DFT results

With r²SCAN, we obtain for Ca2LaY in P4mm a total spin moment per formula unit of 0.73 μB.
With r²SCAN, we obtain for Y2Zr in C2/m a total spin moment per formula unit of 0.00 μB.
Calculations on YGaH2 in Cmcm with r²SCAN yield a total spin moment per formula unit of 0.00 μB.
With r²SCAN, we obtain for V3Ni2Si in Fd-3m a total spin moment per formula unit of 5.03 μB.
With r²SCAN, we obtain for In2TeBr in R-3m a total spin moment per formula unit of 0.00 μB.
With r²SCAN, we obtain for ZrSn2O6 in P-31m a total spin moment per formula unit of 0.00 μB.
Calculations on L12 ZrIr3 in Pm-3m with r²SCAN yield a total spin moment per formula unit of 0.00 μB.
With r²SCAN, we obtain for Sr2ErBiO6 in P21/c (remark: 4f moments left out) a total spin moment per formula unit of 0.00 μB.
Calculations on GdPd2Al3 in P6/mmm with r²SCAN (remark: the magnetic order is undecided) yield a total spin moment per formula unit of 0.00 μB.
With PBE+U, we obtain for VCr2AlO6 in R3 (remark: not the ground state) a total spin moment per formula unit of 8.0 μB.
With r²SCAN, we obtain for Li3La3SnSi2 in P-62m a total spin moment per formula unit of 0.00 μB.
Calculations on Mg3NF3 in Pm-3m with r²SCAN yield a total spin moment per formula unit of 0.00 μB.
Calculations on MnCo3B2 in Fmm2 with r2SCAN+rVV10 yield a total spin moment per formula unit of 6.56 μB.
Calculations on MgNi4O8 in R-3m with r2SCANh yield a total spin moment per formula unit of 0.00 μB.
Calculations on BiPa4Te3 in Im-3m with PBEsol (remark: the magnetic order is undecided) yield a total spin moment per formula unit of 2.02 μB.
Calculations on LuVRu4Sn2 in P4/mmm with r²SCAN yield a total spin moment per formula unit of 0.00 μB.